First-principles data

triclinic Ba1 O12 Sc2 Te4 (P1̄) (-2.4% axial strain in the [100] direction) was studied in HSE06 hybrid DFT, where its onset of strong absorption (10 per μm) equals 5.100 eV, its reflectance at 589 nm equals 10.30 %, its refractive index at 589 nm equals 1.945, its extinction coefficient at 589 nm equals 0.000, its refractive index at 193 nm equals 2.432 and its extinction coefficient at 193 nm equals 0.838.
Within r2SCAN meta-GGA, tetragonal Ge2 O7 Pb2 Zn1 (P4̄2₁m) (at a pressure of 9 GPa) is found to have an onset of strong absorption (10 per μm) of 4.178 eV, a reflectance at 589 nm of 13.18 %, a refractive index at 589 nm of 2.140, an extinction coefficient at 589 nm of 0.000, a refractive index at 193 nm of 2.167 and an extinction coefficient at 193 nm of 1.080.
orthorhombic Se2 Si1 (Ibam) (at a pressure of 6 GPa) was studied in PBEsol+D3(BJ), where its onset of strong absorption (10 per μm) equals 2.727 eV, its reflectance at 589 nm equals 28.42 %, its refractive index at 589 nm equals 3.283, its extinction coefficient at 589 nm equals 0.036, its refractive index at 193 nm equals 2.163 and its extinction coefficient at 193 nm equals 2.631.
monoclinic Mo1 O6 Pb3 (C2/m) was studied in r2SCAN meta-GGA, where its onset of strong absorption (10 per μm) equals 2.272 eV, its reflectance at 589 nm equals 30.56 %, its refractive index at 589 nm equals 3.456, its extinction coefficient at 589 nm equals 0.231, its refractive index at 193 nm equals 1.902 and its extinction coefficient at 193 nm equals 1.241.